Simulation summary

With r²SCAN, we obtain for Mg3Mn4S8 [C2/m] an elastic stiffness C11 of 130 GPa, an elastic stiffness C12 of 43.3 GPa, an elastic stiffness C13 of 40.2 GPa, an elastic stiffness C22 of 130 GPa, an elastic stiffness C23 of 41.5 GPa and an elastic stiffness C33 of 130 GPa.

Calculations on Ca8Al3 [P-1] with r²SCAN yield an elastic stiffness C11 of 52.6 GPa, an elastic stiffness C12 of 17.4 GPa, an elastic stiffness C13 of 14.8 GPa, an elastic stiffness C22 of 51.5 GPa, an elastic stiffness C23 of 12.5 GPa and an elastic stiffness C33 of 57.4 GPa.

Calculations on YAgMo2O8 [P-1] with r²SCAN yield an elastic stiffness C45 of -10.8 GPa, an elastic stiffness C46 of 10.5 GPa and an elastic stiffness C56 of 1.9 GPa.

Calculations on Ga2Sr2Ba3 [C2/m] with r²SCAN yield an elastic stiffness C11 of 23.4 GPa, an elastic stiffness C12 of 12.9 GPa, an elastic stiffness C13 of 9.1 GPa, an elastic stiffness C22 of 26.5 GPa, an elastic stiffness C23 of 8.2 GPa and an elastic stiffness C33 of 24.9 GPa.

With r2SCAN+rVV10, we obtain for Nb2RbPSe10 [Pc] an elastic stiffness C46 of -1.6 GPa.

With r²SCAN, we obtain for BaMo2O5(SeO3)2 [Cmc21] an elastic stiffness C11 of 146 GPa, an elastic stiffness C12 of 49.2 GPa, an elastic stiffness C13 of 49.5 GPa, an elastic stiffness C22 of 64.9 GPa, an elastic stiffness C23 of 29.0 GPa and an elastic stiffness C33 of 68.7 GPa.

With r²SCAN, we obtain for Pd2Y3Si4 [C2/m] an elastic stiffness C44 of 57.6 GPa, an elastic stiffness C55 of 68.1 GPa, an elastic stiffness C66 of 56.4 GPa, an elastic stiffness C15 of -22.8 GPa, an elastic stiffness C25 of -16.7 GPa and an elastic stiffness C35 of -27.1 GPa.

Calculations on KSbO2 [C2/c] with r²SCAN yield an elastic stiffness C46 of -5.5 GPa.

With r2SCAN+rVV10, we obtain for MnScInSe3 [Cmcm] an elastic stiffness C44 of 7.5 GPa, an elastic stiffness C55 of 29.4 GPa and an elastic stiffness C66 of 24.4 GPa.

With r2SCAN+rVV10, we obtain for La6SiAs2Se3 [C2/m] an elastic stiffness C44 of 71.1 GPa, an elastic stiffness C55 of 33.9 GPa, an elastic stiffness C66 of 29.7 GPa, an elastic stiffness C15 of 20.0 GPa, an elastic stiffness C25 of -9.9 GPa and an elastic stiffness C35 of -7.3 GPa.

Calculations on NiTi2O10P2 [P21/c] with r2SCAN+U yield an elastic stiffness C44 of 76.5 GPa, an elastic stiffness C55 of 52.1 GPa, an elastic stiffness C66 of 64.9 GPa, an elastic stiffness C15 of 9.0 GPa, an elastic stiffness C25 of 0.5 GPa and an elastic stiffness C35 of 3.3 GPa.

Calculations on PtYbGe [Pnma] with r²SCAN yield an elastic stiffness C11 of 143 GPa, an elastic stiffness C12 of 71.2 GPa, an elastic stiffness C13 of 76.6 GPa, an elastic stiffness C22 of 208 GPa, an elastic stiffness C23 of 110 GPa and an elastic stiffness C33 of 191 GPa.

Calculations on Pd3Rh2Y [Cmmm] with r²SCAN yield an elastic stiffness C44 of 57.5 GPa, an elastic stiffness C55 of 68.1 GPa and an elastic stiffness C66 of 67.3 GPa.

Calculations on Y4GeTe4 [C2/m] with r2SCAN+rVV10 yield an elastic stiffness C46 of -4.6 GPa.

With r²SCAN, we obtain for Y(CN2)F [Cmcm] an elastic stiffness C11 of 215 GPa, an elastic stiffness C12 of 48.1 GPa, an elastic stiffness C13 of 81.3 GPa, an elastic stiffness C22 of 110 GPa, an elastic stiffness C23 of 56.4 GPa and an elastic stiffness C33 of 160 GPa.

With r²SCAN, we obtain for Ge3N4 (germanium(IV) nitride) [I-43d] an elastic stiffness C11 of 291 GPa, an elastic stiffness C12 of 164 GPa and an elastic stiffness C44 of 163 GPa.

Calculations on Al6Ir5Fe [Cmmm] with r²SCAN yield an elastic stiffness C44 of 148 GPa, an elastic stiffness C55 of 149 GPa and an elastic stiffness C66 of 142 GPa.

With r2SCAN+rVV10, we obtain for C2N3S3 [P21/c] an elastic stiffness C11 of 37.8 GPa, an elastic stiffness C12 of 9.5 GPa, an elastic stiffness C13 of 11.9 GPa, an elastic stiffness C22 of 17.1 GPa, an elastic stiffness C23 of 6.9 GPa and an elastic stiffness C33 of 36.0 GPa.

With r2SCAN+rVV10, we obtain for Bi2InAu3 [Cmcm] an elastic stiffness C44 of 30.4 GPa, an elastic stiffness C55 of 23.2 GPa and an elastic stiffness C66 of 13.1 GPa.

Calculations on Cu3Au2Si [Cm] with r²SCAN yield an elastic stiffness C44 of 63.5 GPa, an elastic stiffness C55 of 23.9 GPa, an elastic stiffness C66 of 38.6 GPa, an elastic stiffness C15 of 23.6 GPa, an elastic stiffness C25 of 3.0 GPa and an elastic stiffness C35 of 2.9 GPa.

Calculations on Ba2CaCu2ZnO6 [P4/mmm] with r²SCAN yield an elastic stiffness C11 of 195 GPa, an elastic stiffness C12 of 84.6 GPa, an elastic stiffness C13 of 38.7 GPa, an elastic stiffness C33 of 124 GPa, an elastic stiffness C44 of 14.2 GPa and an elastic stiffness C66 of 70.6 GPa.

Calculations on NaAuSe2 [P21/c] with r²SCAN yield an elastic stiffness C11 of 46.9 GPa, an elastic stiffness C12 of 21.4 GPa, an elastic stiffness C13 of 26.6 GPa, an elastic stiffness C22 of 36.0 GPa, an elastic stiffness C23 of 20.2 GPa and an elastic stiffness C33 of 50.4 GPa.

Calculations on TmSeO3Cl [Pnma] with r²SCAN yield an elastic stiffness C11 of 41.5 GPa, an elastic stiffness C12 of 13.8 GPa, an elastic stiffness C13 of 41.3 GPa, an elastic stiffness C22 of 180 GPa, an elastic stiffness C23 of 29.1 GPa and an elastic stiffness C33 of 127 GPa.

With r²SCAN, we obtain for Mn4AsP3 [Pmm2] an elastic stiffness C11 of 130 GPa, an elastic stiffness C13 of 30.6 GPa, an elastic stiffness C23 of 49.2 GPa, an elastic stiffness C33 of 131 GPa and an elastic stiffness C44 of 67.5 GPa.

Calculations on frolovite (calcium metaborate tetrahydrate) with r2SCAN+rVV10 yield an elastic stiffness C24 of -7.2 GPa, an elastic stiffness C25 of 4.7 GPa, an elastic stiffness C26 of 3.3 GPa, an elastic stiffness C34 of -7.9 GPa, an elastic stiffness C35 of -4.0 GPa and an elastic stiffness C36 of -4.8 GPa.

Calculations on AuMn2N [P21/m] with r²SCAN yield an elastic stiffness C44 of 62.2 GPa, an elastic stiffness C55 of 21.9 GPa, an elastic stiffness C66 of 60.8 GPa, an elastic stiffness C15 of 2.5 GPa, an elastic stiffness C25 of 14.4 GPa and an elastic stiffness C35 of -9.5 GPa.

With r²SCAN, we obtain for wurtzite-derived cadmium germanium nitride an elastic stiffness C44 of 76.7 GPa, an elastic stiffness C55 of 57.8 GPa and an elastic stiffness C66 of 83.8 GPa.

Calculations on Ca5PdZn4 [P4/mmm] with r²SCAN yield an elastic stiffness C11 of 64.3 GPa, an elastic stiffness C12 of 30.3 GPa, an elastic stiffness C13 of 29.4 GPa, an elastic stiffness C33 of 61.6 GPa, an elastic stiffness C44 of 26.3 GPa and an elastic stiffness C66 of 34.0 GPa.

Calculations on Pb2CO6S2 [Pnma] with r²SCAN yield an elastic stiffness C11 of 90.5 GPa, an elastic stiffness C12 of 38.0 GPa, an elastic stiffness C13 of 40.4 GPa, an elastic stiffness C22 of 86.7 GPa, an elastic stiffness C23 of 43.4 GPa and an elastic stiffness C33 of 84.5 GPa.

Calculations on SrSb2F10 [Cc] with r2SCAN+rVV10 yield an elastic stiffness C46 of -6.5 GPa.

With r²SCAN, we obtain for ZrCrAgS4 [Cm] an elastic stiffness C46 of -11.6 GPa.

With r2SCAN+rVV10, we obtain for cubic perovskite caesium cadmium bromide an elastic stiffness C11 of 58.4 GPa, an elastic stiffness C12 of 18.8 GPa and an elastic stiffness C44 of 13.3 GPa.